Simulation summary

BaRh₂O₆ (P3̄1m, No. 162) | DFT (LDA) | unit cell volume (9 atoms) 126.4 Å³